Calculated properties

r2SCAN+rVV10 run on monoclinic LiSeH·H2O [C2/m, No. 12] finished: energy of formation = -0.91 eV/atom
OFR2 run on rhombohedral ordered HfAs0.5P0.5 [R-3m, No. 166] (remark: doubtful: it includes the strain energy of another functional's geometry) finished: energy of formation = -1.19 eV/atom
r²SCAN run on tetragonal NiPt2Zn3 [P4/mmm, No. 123] finished: energy of formation = -0.49 eV/atom
r²SCAN run on monoclinic Pb3Sn3Se2Te4 [C2/m, No. 12] (remark: doubtful: it includes the strain energy of another functional's geometry) finished: energy of formation = -0.42 eV/atom
r²SCAN run on SrAg2V4O12 [P4/nbm] finished: energy of formation = -2.33 eV/atom
r2SCAN+rVV10 run on cubic SiTe [P2_13, No. 198] finished: energy of formation = 0.27 eV/atom
HSE06+D3(BJ) run on rhombohedral Ca2N [R-3m, No. 166] finished: energy of formation = -0.83 eV/atom
r²SCAN run on hexagonal YNiB [P6_3/mmc, No. 194], NM calculation finished: energy of formation = -0.40 eV/atom
r2SCAN+rVV10 run on monoclinic Tl2Ge2Se5 [C2/c, No. 15] finished: energy of formation = -0.40 eV/atom
LDA run on AgPd2Zn [P4/mmm], started as P4/mmm finished: energy of formation = -0.36 eV/atom
r²SCAN run on Mg3Pt2Ag [Cmmm] finished: energy of formation = -0.68 eV/atom
r²SCAN run on triclinic IrP2O7 [P-1, No. 2] finished: energy of formation = -1.82 eV/atom
r²SCAN run on orthorhombic SrY2O4 [Cmcm, No. 63] finished: energy of formation = -3.59 eV/atom
r2SCAN+rVV10 run on triclinic Y5GaS9 [P-1, No. 2] finished: energy of formation = -2.13 eV/atom
PET-OMat-S (machine-learned potential) run on rhombohedral Pd2Te3 [R-3m, No. 166] (remark: doubtful: it includes the strain energy of another functional's geometry) finished: energy of formation = -0.33 eV/atom
r²SCAN run on (H3O)LiSO4 [Pna21] finished: energy of formation = -1.45 eV/atom
GGA-PBEsol run on rhombohedral Nb2NiAl3 [R-3m, No. 166] finished: energy of formation = -0.50 eV/atom
GGA-PBEsol run on orthorhombic ordered Cs2CdSn0.5Si0.5 [Amm2, No. 38] finished: energy of formation = -0.12 eV/atom
MACE-MPA-0 (machine-learned potential) run on rhombohedral Nb2CSe2 [R-3m, No. 166], R-3m starting geometry (remark: doubtful: it includes the strain energy of another functional's geometry) finished: energy of formation = -0.77 eV/atom
AM05 run on monoclinic Ge4Sn2Te3Se3 [C2/m, No. 12] (remark: doubtful: it includes the strain energy of another functional's geometry) finished: energy of formation = -0.19 eV/atom
r²SCAN run on orthorhombic PtCo3B2 [Fmm2, No. 42] finished: energy of formation = -0.12 eV/atom
r²SCAN run on rhombohedral YIn(BO3)2 [R-3, No. 148] finished: energy of formation = -2.82 eV/atom
r²SCAN run on tetragonal La4ZrZn5 [P4/mmm, No. 123] finished: energy of formation = -0.29 eV/atom
MS-B86bl run on Nb4InGa [C2/m] finished: energy of formation = -0.11 eV/atom